DFT results

At the r2SCAN+U level, Ba4Cu3FeO8 (P42/mmc) shows a unit cell volume (32 atoms) of 493.1 Å³ and a volume per atom of 15.41 Å³.

According to PBE+U, Bi$_{2}$YO$_{4}$Cl (P4/mmm, #123) has a volume of the unit cell (Z = 1) of 137.7 Å³.

At the PET-MAD-S 1.6 (machine-learned potential) level, W$_{4}$Hf$_{5}$ (I4/mmm, #139) shows a unit cell volume of 341.1 Å³, a number of atoms in the cell of 18 and a volume per atom of 18.95 Å³.

At the r2SCAN meta-GGA level, GaZnCdAsS$_{2}$ (P3m1, #156) shows a volume of the unit cell (Z = 1) of 135.4 Å³.

At the r2SCAN meta-GGA level, NiPtFe$_{2}$ (Pmm2, #25) shows a conventional cell volume (Z = 1) of 51.54 Å³.

At the DFT (PBEsol) level, chalcopyrite AgAlSe2 (I-42d) shows a conventional cell volume (Z = 4) of 385.2 Å³ and a volume per atom of 24.08 Å³.

According to r2SCAN meta-GGA, Ca3Ag4Au3 (I4/mmm) has a unit cell volume (20 atoms) of 471.0 Å³.

At the MACE-MPA-0 (machine-learned potential) level, Ge$_{3}$Se$_{2}$Te (P2$_{1}$/m, #11) (remark: doubtful: the cell's symmetry or starting geometry may have kept it from a lower structure) shows a unit cell volume (Z = 2) of 292.8 Å³ and a volume per atom of 24.40 Å³.

According to MEAM (force field), hexagonal close-packed aluminum has a unit cell volume (2 atoms) of 33.32 Å³.

According to rVV10, VHf$_{4}$SSe$_{9}$ (P3m1, #156) has a conventional cell volume (15 atoms) of 367.4 Å³ and a volume per atom of 24.49 Å³.

According to HSE06+D3, AsP3S6 (P-1) has a cell volume V of 425.2 Å³ and a number of formula units Z of 2.

At the HSE06 hybrid DFT level, IrPt5Ni3 (P31m) shows a unit cell volume of 127.3 Å³, a number of atoms in the cell of 9 and a volume per atom of 14.15 Å³.

At the DFT (PBEsol) level, Ti2GeO6 (C2) (remark: doubtful) shows a cell volume V of 307.3 Å³ and a number of formula units Z of 2.

At the HSEsol level, MgLaKTeO$_{6}$ (I$\bar{4}$, #82) shows a volume of the conventional unit cell (20 atoms) of 241.8 Å³ and a volume per atom of 12.09 Å³.

At the DFT (PBE) level, silver(II,III) oxide (P2$_{1}$/c, #14) shows a unit cell volume (Z = 2) of 194.9 Å³.

At the GFN1-xTB (tight binding) level, Mo$_{3}$ReSSe$_{7}$ (P3m1, #156) (remark: doubtful: it relaxed to a cell whose proportions differ from the given one's by over 8%) shows a conventional cell volume of 235.0 Å³ and a number of formula units Z of 1.

At the DFT (PBEsol) level, Mn$_{2}$HfBa$_{3}$O$_{9}$ (P3m1, #156) shows a volume of the conventional unit cell (15 atoms) of 185.1 Å³.

At the r2SCAN meta-GGA level, Pb3Zn3Se4Te2 (P3m1) shows a unit cell volume (Z = 1) of 387.4 Å³.

According to DFT (PBEsol), Ti2WN3 (I4/mmm) has a conventional cell volume of 114.3 Å³, a number of formula units Z of 2 and a volume per atom of 9.525 Å³.

At the r2SCAN+SOC level, ordered In$_{0.5}$Ga$_{0.5}$As$_{0.75}$Sb$_{0.25}$ (Amm2, #38) shows a unit cell volume (16 atoms) of 433.7 Å³.

At the DFT (PBEsol) level, AlIn$_{3}$Sc$_{3}$N$_{7}$ (R3m, #160) shows a conventional cell volume (hexagonal axes, Z = 3) of 476.7 Å³.

At the rVV10 level, ordered Zr$_{0.5}$Hf$_{0.5}$NbN$_{2}$ (P3m1, #156) shows a volume of the conventional unit cell of 93.56 Å³, a number of atoms in the cell of 8 and a volume per atom of 11.70 Å³.

According to r2SCAN meta-GGA, Sn$_{8}$PtSr$_{7}$O$_{24}$ (P4mm, #99) has a unit cell volume of 536.4 Å³ and a number of formula units Z of 1.

According to r2SCAN+rVV10, Co$_{4}$NiTa (F$\bar{4}$3m, #216) has a volume of the conventional unit cell of 283.0 Å³, a number of atoms in the cell of 24 and a volume per atom of 11.79 Å³.

At the r2SCAN meta-GGA level, CaNi2Si2 (I4/mmm) shows a cell volume V (Z = 2) of 151.1 Å³ and a volume per atom of 15.11 Å³.

At the r2SCAN meta-GGA level, rubidium hexafluorobismuthate (P4$_{3}$, #78) shows a conventional cell volume (Z = 4) of 590.7 Å³.

At the PET-OMAD-S+D3(BJ) (machine-learned potential) level, Cd$_{2}$CaAs$_{2}$ (P$\bar{3}$m1, #164) shows a unit cell volume (Z = 1) of 111.7 Å³.

At the PET-OMAD-S (machine-learned potential) level, Au$_{2}$Ir$_{2}$Rh$_{3}$RuMg$_{8}$ (Pm, #6) shows a unit cell volume of 240.7 Å³ and a number of atoms in the cell of 16.

According to MACE-MPA-0 (machine-learned potential), Co$_{11}$Rh (Pmm2, #25) has a unit cell volume (12 atoms) of 135.2 Å³.

At the MACE-MPA-0 (machine-learned potential) level, Tl$_{2}$NaKBr$_{4}$ (P2/m, #10) shows a volume of the conventional unit cell of 286.8 Å³ and a number of formula units Z of 1.

According to r2SCAN+D4, Pt3S2Cl2 (Immm) has a unit cell volume of 285.0 Å³ and a number of formula units Z of 2.

According to r2SCAN meta-GGA, Co$_{2}$La$_{2}$Cl (P$\bar{6}$m2, #187) has a unit cell volume (Z = 1) of 116.5 Å³.